Calculated properties

When Bi2Ca2Sr2Se (space group No. 139) is calculated with r2SCAN+rVV10 (remark: without LO-TO splitting), the ω_max(Γ) is 352 cm-1.
When AlGa4TlP6 (space group No. 156) is calculated with HSE06 (remark: without LO-TO splitting), the ω_max(Γ) is 463 cm-1.
When yttrium francisite (YCu3O8Se2Cl) is calculated with r2SCAN (remark: without LO-TO splitting), the ω_max(Γ) is 821 cm-1.
We ran PET-MAD-S 1.6 (machine-learned potential) on TiVWSi6 (space group Fmm2) (remark: without LO-TO splitting) and found that its ω_max(Γ) is 414 cm-1.
We ran r2SCAN on Ni3W (space group No. 221) (remark: without LO-TO splitting) and found that its ω_max(Γ) is 237 cm-1.
We ran r2SCAN+rVV10 on lead diiodate (Pb(IO3)2) (space group No. 60) (remark: without LO-TO splitting) and found that its ω_max(Γ) is 785 cm-1.
When ordered CdS0.5Te0.5 (space group No. 156) is calculated with PBEsol (remark: without LO-TO splitting), the ω_max(Γ) is 258 cm-1.
When MgAgCuIn (space group F-43m) is calculated with PET-MAD-S 1.6 (machine-learned potential) (remark: without LO-TO splitting), the ω_max(Γ) is 222 cm-1.
When MgY6Si2S14 (space group No. 143) is calculated with r2SCAN (remark: without LO-TO splitting), the ω_max(Γ) is 567 cm-1.
When Be2Cd2ZnHgS6 (space group Cm) is calculated with PBEsol (remark: without LO-TO splitting), the ω_max(Γ) is 599 cm-1.
We ran HSE06+D3(BJ) on NbTiSe4 (space group No. 10) (+2% isotropic strain within the (001) plane) (remark: without LO-TO splitting) and found that its ω_max(Γ) is 331 cm-1.
We ran r2SCAN on AlIn5As6 (space group No. 146) (remark: without LO-TO splitting) and found that its ω_max(Γ) is 326 cm-1.